Formula & Space group & Functional & Remark & Magnetic moment per formula unit [μB] \\
\hline
Zr$_{3}$TiCdAl$_{2}$ & #47 & r2SCAN meta-GGA & - & 0.00 \\
Na$_{3}$FeO$_{4}$ (sodium ferrate(V)) & #31 & DFT (PBE) & other calculations of this phase find no net moment & 3.00 \\
CaFeOTe & #63 & r2SCAN meta-GGA & - & 0.00 \\
Al(OH)F$_{2}$ & #141 & r2SCAN+rVV10 & - & 0.00 \\